Within r2SCAN+rVV10, P63/mmc Ho(0001) on C2/m HgCdO2(100) (remark: this method failed a lab check: work of separation) is found to have a work of separation of 4.68 J/m².